Computed values

[r2SCAN] CaIn2O4 (space group Cmcm): cell volume (28 atoms) = 353.9 Å³
[HSE06] AuO2Sr (space group C2/m): unit cell volume (Z = 4) = 253.6 Å³
[r2SCAN] F5KLiTm (space group P2_1/c): unit-cell volume = 417.9 Å³, number of formula units Z = 4, volume per atom = 13.06 Å³
[MACE-MPA-0 (machine-learned potential)] Bi2FeO6Ru (space group R3) (remark: not the ground state): unit-cell volume (hexagonal axes, 30 atoms) = 389.8 Å³, volume per atom = 12.99 Å³
[r2SCAN] CoFeNi2 (space group P4/mmm): unit-cell volume = 43.48 Å³, number of formula units Z = 1
[r2SCAN] Ge2P2Sr (space group P4_2mc): cell volume (Z = 4) = 472.2 Å³
[r2SCAN] PtCuGaIn (space group F-43m): conventional cell volume (Z = 4) = 252.8 Å³, volume per atom = 15.80 Å³
[WC] MgTi2Zr (space group P4mm): conventional cell volume (Z = 1) = 77.58 Å³
[PBEsol] Br3Cd2ClHg2P4Zn4 (space group Fmm2): volume of the unit cell = 1625 Å³, number of atoms in the cell = 64
[r2SCAN+rVV10] Au2RbSbSe4 (space group I222): cell volume V = 490.4 Å³, number of formula units Z = 2
[r2SCAN] KO3Rh (space group Pm-3m): unit-cell volume = 60.00 Å³, number of formula units Z = 1
[r2SCAN] GaNiRuZr (space group F-43m): unit cell volume = 237.0 Å³, number of atoms in the cell = 16, volume per atom = 14.81 Å³
[PET-MAD-S 1.6+D3(BJ) (machine-learned potential)] LaClAt2 (space group R3m): unit cell volume (hexagonal axes) = 472.4 Å³, number of formula units Z = 3, volume per atom = 39.37 Å³
[r2SCAN] NaBi3O4Br2 (space group Amm2): cell volume V = 393.4 Å³, number of formula units Z = 2
[r2SCAN] Al2InSb3 (space group P3m1): cell volume = 188.1 Å³, number of atoms in the cell = 6
[EAM (force field)] CuAl3 (space group P4/mmm): unit-cell volume (4 atoms) = 62.20 Å³
[r2SCAN] AlAsMnSe (space group Pmm2): volume of the unit cell (20 atoms) = 476.2 Å³
[PET-OMat-S (machine-learned potential)] GeNi2Si (space group Pmn2_1): cell volume V = 102.9 Å³, number of formula units Z = 2, volume per atom = 12.87 Å³
[r2SCAN+rVV10] TcOI2 (space group Immm): cell volume (Z = 2) = 199.3 Å³
[PBEsol] Ca3SiO (space group Imma): unit cell volume = 404.5 Å³, number of formula units Z = 4
[AM05] ZnNiSb2 (space group P-3m1): cell volume V = 76.82 Å³, number of formula units Z = 1
[PBEsol] Ga2N4ScY (space group P4mm): volume of the conventional unit cell = 90.97 Å³, number of formula units Z = 1
[r2SCAN] MnPdZn2 (space group Fm-3m): volume of the conventional unit cell (16 atoms) = 224.3 Å³
[r2SCAN+rVV10] AlNaPo2 (space group I4/mcm): conventional cell volume = 495.2 Å³, number of formula units Z = 4